DFT results

Q: What does r2SCAN+rVV10 with HSE06 band edges give for the cubic CoSi2(110)/half-Heusler HoNiSb(110) interface (remark: this method failed a lab check: a barrier's change between two metals on one substrate; 4f levels left out)?
A: The n-type SBH is 0.202 eV and the p-type SBH is 0.212 eV.

Task: estimate the r2SCAN+rVV10 with HSE06 band edges result for the hexagonal La(0001)/chalcopyrite AgAlTe2(101) interface (remark: this method failed a lab check: a barrier's change between two metals on one substrate).
Answer: n-type SBH 0.59 eV and p-type SBH 1.37 eV